Calculated properties

* TiMo₇ in P4/mmm, tetragonal, (001) in-plane biaxial strain of -2%: PBEsol lowest optical phonon at the zone centre (negative if imaginary) 159.6 cm⁻¹
* RbLiIrF6 in P312: r²SCAN (remark: doubtful: the run may have ended in a false, metastable or unconverged electronic or spin state) lowest optical phonon at the zone centre (negative if imaginary) -669.0 cm⁻¹
* MnAu5 in Cmmm: PET-OMat-S (machine-learned potential) lowest optical phonon at the zone centre (negative if imaginary) 56.34 cm⁻¹
* Zr3Ti3Ge2Sb in P-62m: r²SCAN lowest optical phonon at the zone centre (negative if imaginary) 107.6 cm⁻¹
* Mg₂CaBN₃ in P6₃/mmc, hexagonal, (0001) in-plane biaxial strain of -1.5%: r²SCAN (remark: doubtful) lowest optical phonon at the zone centre (negative if imaginary) 46.64 cm⁻¹
* anti-CdI2-type Ti₂O in P3̄m1, trigonal: PBEsol+U lowest optical phonon at the zone centre (negative if imaginary) 176.6 cm⁻¹
* scheelite ZrGeO₄, (001) in-plane biaxial strain of -1.5%: r²SCAN lowest optical phonon at the zone centre (negative if imaginary) 167.7 cm⁻¹
* NaLiAgAs in F-43m: LDA lowest optical phonon at the zone centre (negative if imaginary) 111.5 cm⁻¹